DFT results

1. LaGa3B4O12 [R32]: SevenNet-l3i5 (machine-learned potential) unit cell volume (hexagonal axes, Z = 3) 614.7 Å³